Hf4Rh7Si6 in Im-3m, No. 229 | r2SCAN meta-GGA | mean Bader charge (Hf): 1.83 e | mean Bader charge (Rh): -1.09 e | mean Bader charge (Si): 0.05 e
IrP3O9 in Cc, No. 9 | r2SCAN meta-GGA | mean Bader charge (Ir): 1.69 e | mean Bader charge (P): 3.90 e | mean Bader charge (O): -1.49 e
PbMnIn2I6 in R3, No. 146 | r²SCAN+U+rVV10 | mean Bader charge (Pb): 1.02 e | mean Bader charge (Mn): 1.22 e | mean Bader charge (In): 0.66 e | mean Bader charge (I): -0.59 e
Cs2RbK3Br6 in C2/m, No. 12 | r²SCAN+rVV10 | mean Bader charge (Cs): 0.82 e | mean Bader charge (Rb): 0.84 e | mean Bader charge (K): 0.84 e | mean Bader charge (Br): -0.84 e
Nb4GeC2Sb in P-6m2, No. 187 | r2SCAN meta-GGA | mean Bader charge (Nb): 1.37 e | mean Bader charge (Ge): -0.94 e | mean Bader charge (C): -1.87 e | mean Bader charge (Sb): -0.80 e
K3FeS3 in P21/c, No. 14 | r²SCAN+rVV10 | mean Bader charge (K): 0.81 e | mean Bader charge (Fe): 1.16 e | mean Bader charge (S): -1.19 e
Ag5Ga4 in Immm, No. 71 | r2SCAN meta-GGA | mean Bader charge (Ag): -0.11 e | mean Bader charge (Ga): 0.14 e
Ti5Pt3 in P63/mcm, No. 193 | r2SCAN meta-GGA | mean Bader charge (Ti): 1.34 e | mean Bader charge (Pt): -2.24 e
Ag4SbTe4 in C2/m | r²SCAN+rVV10 | mean Bader charge (Ag): 0.17 e | mean Bader charge (Sb): 0.61 e | mean Bader charge (Te): -0.33 e
Na4YSc3Se8 in R-3m, No. 166 | r2SCAN meta-GGA | mean Bader charge (Na): 0.86 e | mean Bader charge (Y): 1.96 e | mean Bader charge (Sc): 1.83 e | mean Bader charge (Se): -1.36 e
C22H32NiO4P2S4 in P-1, No. 2 | r²SCAN+rVV10 | mean Bader charge (Ni): 0.59 e | mean Bader charge (H): 0.04 e | mean Bader charge (C): 0.05 e | mean Bader charge (P): 2.62 e | mean Bader charge (O): -1.25 e | mean Bader charge (S): -0.81 e
LaHfNbO6 in P-31c, No. 163 | r2SCAN meta-GGA | mean Bader charge (La): 2.30 e | mean Bader charge (Hf): 2.69 e | mean Bader charge (Nb): 2.87 e | mean Bader charge (O): -1.31 e
Ba6MgIn in I4/mmm | r2SCAN meta-GGA | mean Bader charge (Ba): 0.52 e | mean Bader charge (Mg): -1.06 e | mean Bader charge (In): -1.87 e
Ag6ZnSb in P-1, No. 2 | r2SCAN meta-GGA | mean Bader charge (Ag): -0.05 e | mean Bader charge (Zn): 0.32 e | mean Bader charge (Sb): -0.02 e
C2H4N4O in P21/c, No. 14 | r²SCAN+rVV10 | mean Bader charge (C): 0.94 e | mean Bader charge (H): 0.30 e | mean Bader charge (O): -1.27 e | mean Bader charge (N): -0.45 e
Ti3Mn in Cmcm | r2SCAN meta-GGA | mean Bader charge (Ti): 0.48 e | mean Bader charge (Mn): -1.44 e
Na4O(CO3) in P1, No. 1 | r2SCAN meta-GGA | mean Bader charge (Na): 0.86 e | mean Bader charge (C): 2.31 e | mean Bader charge (O): -1.44 e
Rb2Po in Fm-3m, No. 225 | r²SCAN+rVV10 | mean Bader charge (Rb): 0.75 e | mean Bader charge (Po): -1.50 e
LaIr4Si2 in P42/mnm, No. 136 | r2SCAN meta-GGA | mean Bader charge (La): 1.60 e | mean Bader charge (Ir): -0.77 e | mean Bader charge (Si): 0.75 e
Y4CCl6 in Pbam | r²SCAN+rVV10 | mean Bader charge (Y): 1.82 e | mean Bader charge (C): -2.51 e | mean Bader charge (Cl): -0.80 e
NiAs-type nickel polonide | r2SCAN meta-GGA | mean Bader charge (Ni): -0.05 e | mean Bader charge (Po): 0.05 e
ScNi2IrB in P4/mmm, No. 123 | r2SCAN meta-GGA | mean Bader charge (Sc): 1.69 e | mean Bader charge (Ni): -0.17 e | mean Bader charge (Ir): -1.10 e | mean Bader charge (B): -0.25 e
C28H38Cl2Cu2N2P2PtS2 in P-1, No. 2 | r²SCAN+rVV10 | mean Bader charge (S): 0.10 e | mean Bader charge (Cl): -0.66 e
Ca2LaTaN4 in Pmn21, No. 31 | r2SCAN meta-GGA | mean Bader charge (Ca): 1.47 e | mean Bader charge (La): 1.87 e | mean Bader charge (Ta): 2.38 e | mean Bader charge (N): -1.80 e
alpha-gadolinium pyrosilicate | r2SCAN meta-GGA | mean Bader charge (Gd): 2.25 e | mean Bader charge (Si): 3.31 e | mean Bader charge (O): -1.59 e
Li2MgW2O8 in P-1, No. 2 | r2SCAN meta-GGA | mean Bader charge (Li): 0.91 e | mean Bader charge (Mg): 1.78 e | mean Bader charge (W): 3.10 e | mean Bader charge (O): -1.22 e
Rb3CdH5 in I4/mcm | r2SCAN meta-GGA | mean Bader charge (Rb): 0.80 e | mean Bader charge (Cd): 0.49 e | mean Bader charge (H): -0.58 e
Pd5SnSi in P4/mmm, No. 123 | r2SCAN meta-GGA | mean Bader charge (Pd): -0.36 e | mean Bader charge (Sn): 0.84 e | mean Bader charge (Si): 0.95 e
scandium monotelluride (ScTe) in Fm-3m, No. 225 | r²SCAN+rVV10 | mean Bader charge (Sc): 1.51 e | mean Bader charge (Te): -1.51 e
Ba2MgAsP in Cmc21, No. 36 | r²SCAN+rVV10 | mean Bader charge (Ba): 1.29 e | mean Bader charge (Mg): 1.55 e | mean Bader charge (As): -2.01 e | mean Bader charge (P): -2.11 e
CoNi3 in I4/mmm, No. 139 | r2SCAN meta-GGA | mean Bader charge (Co): 0.21 e | mean Bader charge (Ni): -0.07 e
Ag3AuF12 in P-1, No. 2 | r2SCAN meta-GGA | mean Bader charge (Ag): 1.43 e | mean Bader charge (Au): 2.17 e | mean Bader charge (F): -0.54 e